DFT results

With r2SCAN+U, we obtain for triclinic Co2P3O10 (space group No. 2) a nearest-neighbour P–O distance of 1.48 angstrom and a nearest-neighbour Co–O distance of 1.83 angstrom.
Calculations on BaRh2Si2 (space group P21/c) with r²SCAN yield a mass density of 6.49 g/cm3, a signed distance to the hull of all other phases (positive above) of -111 meV per atom, an atomization energy per atom of 5.41 eV per atom and a DOS at the Fermi level of 0.32 per eV per atom.
Calculations on Rb2SnSeS2 (space group C2/m) with r2SCAN+rVV10 yield a cell volume per atom of 33.3 A^3/atom.
Calculations on tetragonal CaTl2P4O12 (space group No. 82) with HSE06 yield a calculated band gap of 5.55 eV.
With r2SCAN+rVV10, we obtain for monoclinic PdSeO3 (palladium selenite) (space group No. 12) (T = 300 K) an intragrain lattice thermal conductivity along a for a grain size of 100 nm of 2.5 W/m-K, a lattice thermal conductivity along the b axis within a single 100 nm grain of 6.1 W/m-K and a κ_L along c in a single 100 nm grain of 1.6 W/m-K.
With r²SCAN, we obtain for orthorhombic ZnCdO2 (space group No. 31) a G of 26.0 GPa, a Young's modulus of 72.9 GPa, a Poisson's ratio σ of 0.40, a mass density of 6.31 g/cm3, a bulk modulus of 122 GPa and a universal anisotropy of 2.8.
Calculations on tetragonal BiEuCs (space group No. 129) with r2SCAN+rVV10 yield a ΔE_hull of 0.0 meV per atom, an atomization energy per atom of 2.77 eV per atom, a mass density of 5.80 g/cm3 and a ΔE_f with SOC of -0.847 eV per atom.
With phonons at Γ and the response to a field (r2SCAN+rVV10), we obtain for B1 calcium telluride a DC dielectric constant specified in the AMSET settings of 11.2 and an effective polar optical phonon energy of 28 meV.
With r2SCAN+rVV10, we obtain for Cu3(SeO3)2Br2 (space group C2/m) a ΔE_hull of 0.0 meV per atom, an atomization energy per atom of 3.65 eV per atom and a mass density of 4.77 g/cm3.
With r²SCAN, we obtain for monoclinic BaNb2O6 (barium metaniobate) (space group No. 12) (T = 300 K) a median heat-carrier MFP of 8.4 nm, a median speed of heat-carrying phonons of 2.6 km s⁻¹ and a median τ of heat-carrying phonons of 3.8 ps.
With r²SCAN, we obtain for orthorhombic Ni2Li2H3 (space group No. 65) a cell volume per atom of 7.2 A^3/atom.
With HSE06+SOC, we obtain for conduction-band electrons in triclinic As2Te3O11 (space group No. 2) a S at carrier concentration 1e+18 cm⁻³ and T = 900 K of -678 uV/K, a S at carrier concentration 1e+19 cm⁻³ and T = 900 K of -480 uV/K, a S at carrier concentration 1e+20 cm⁻³ and T = 900 K of -284 uV/K and a S at carrier concentration 1e+21 cm⁻³ and T = 900 K of -118 uV/K.
With HSE06, we obtain for a Zn substitutional on Sn in rutile tin dioxide (space group No. 136) an emission bandwidth at room temperature for electron capture by a center of charge -1 of 0.51 eV.
With r2SCAN+rVV10, we obtain for monoclinic MgAg2P2S6 (space group No. 15) a dE_g/dP of 36.9 meV/GPa, a calculated dE_g/d ln V of -1.27 eV, a calculated a_V (lowest direct gap) of -1.42 eV and a bulk modulus of 34.5 GPa.
With r2SCAN+rVV10, we obtain for orthorhombic FeBa2Se3 (space group No. 62) a ΔE_hull of 15 meV per atom, an atomization energy per atom of 4.64 eV per atom and a mass density of 5.34 g/cm3.
With r²SCAN, we obtain for trigonal SnRh2S3 (space group No. 164) an enthalpy of formation of -0.53 eV per atom.
Calculations on orthorhombic Mg2AsN3 (space group No. 36) with PET-MAD-S 1.6 (machine-learned potential) yield a lowest zone-centre optic mode frequency (negative when imaginary) of 190.5 cm⁻¹, a lattice thermal conductivity (κ_xx + κ_yy + κ_zz)/3 at room temperature of 39.33 W/m-K and a κ_l,avg (300 K, no isotope scattering) of 40.56 W/m-K.
Calculations on monoclinic AsSBr (space group No. 11) with rVV10 yield a cell volume per atom of 25.9 A^3/atom.
Calculations on monoclinic C10H8Br2CuI2N2 (space group No. 15) with r2SCAN+rVV10 yield an occupation n_2p per C atom of 2.8, a VBM-referenced center of mass of the occupied C 2p partial DOS of -5.62 eV, an occupation n_5p per I atom of 4.9, a VBM-referenced center of mass of the occupied I 5p partial DOS of -2.20 eV, an occupation n_4p per Br atom of 5.6 and a VBM-referenced center of mass of the occupied Br 4p partial DOS of -1.56 eV.
With r²SCAN, we obtain for trigonal HfY2As3 (space group No. 164) a DOS near E_F (about ±0.2 eV) of 0.263 states/eV per atom, an unscreened plasma energy averaged over polarisation directions of 3.871 eV, an in-plane Drude plasma frequency of 4.280 eV, an ω_p ∥ c of 2.886 eV, a directionally averaged resistivity–mean free path product of 24.60 10⁻¹⁶ Ω m² and a basal-plane ρλ of 20.12 10⁻¹⁶ Ω m².
Calculations on Rb2CdSbH (space group P21/m) with r2SCAN+rVV10 yield a ΔE_hull of 14 meV per atom, an atomization energy per atom of 2.03 eV per atom, a mass density of 4.04 g/cm3 and a ΔE_f with SOC of -0.410 eV per atom.
With r²SCAN, we obtain for the 99Ru Mössbauer spectrum of YRu2Sb2 (space group I4/mmm) a Ru Mössbauer isomer shift with respect to ruthenium metal of -0.68 mm/s, a quadrupolar coupling constant at the Ru nucleus of -0.09 mm/s, a ruthenium electric field gradient (V_zz) of -1.18 ×10²¹ V/m² and an EFG asymmetry (Ru) of 0.00.
Calculations on orthorhombic RuTi2 (space group No. 63) with r²SCAN yield an interband ε_2 averaged over 800–2500 nm of 35.
With r2SCAN with HSE06 band edges, we obtain for the O self-interstitial in monoclinic Ti3Ca2O8 (space group No. 12) (remark: further charges may be stable) a number of unpaired electrons per defect of charge +3 of 1, a number of unpaired electrons per defect of charge +2 of 0.00, a number of unpaired electrons per defect of charge 0 of 0.00 and a number of unpaired electrons per defect of charge -2 of 0.00.
Calculations on NaLi2AlF6 (space group R3) with r2SCAN+SOC yield a magnitude of the valence-band spin splitting of 2 meV and an energy separation of the spin-split conduction bands of 0.00 meV.
With PBEsol, we obtain for orthorhombic Hg3ZnS4 (space group No. 38) an enthalpy of formation of -0.30 eV per atom.
With r2SCAN+rVV10, we obtain for hexagonal ScTlS2 (space group No. 194) an enthalpy of formation of -1.61 eV per atom.
Calculations on monoclinic CuAsO4 (space group No. 12) (T = 600 K) with r2SCAN+rVV10 yield a κ_L of 20 W/m-K, a κ_L (isotopically pure) of 20 W/m-K, a lattice thermal conductivity at a grain size of 100 nm of 14 W/m-K, a lattice thermal diffusivity α_L of 5.5 mm²/s, a volumetric heat capacity at constant volume of 3.56 MJ/(m³ K) and a heat-capacity-weighted anharmonic phonon linewidth as a percentage of frequency of 2.0.
When BaS (Fm-3m) is measured, the bulk modulus is 55.1 GPa (powder, isothermal, pressure derivative assumed 5.5, static compression). Calculations on rock-salt barium sulfide with rVV10 yield a bulk modulus B of 46 GPa.
Calculations on trigonal WPtSrO6 (space group No. 149) with r²SCAN yield a strontium electric field gradient (V_zz) of -3.42 ×10²¹ V/m², an EFG asymmetry (Sr) of 0.00, a Sr NQCC (absolute value) of 25.2 MHz, a highest ν_NQR(Sr) of 4.20 MHz, a tungsten electric field gradient (V_zz) of 14.9 ×10²¹ V/m² and an EFG asymmetry (W) of 0.00.
Calculations on SrBi4Ti4O15 (space group Cmc21) with r²SCAN yield a bulk modulus B of 88 GPa.
Calculations on triclinic C13H9CdN5S5 (space group No. 2) with r2SCAN+rVV10 yield a G of 4.0 GPa, a Young's modulus of 10.7 GPa, a Poisson's ratio σ of 0.34, a mass density of 1.88 g/cm3, a bulk modulus of 9.7 GPa and a universal anisotropy of 3.7.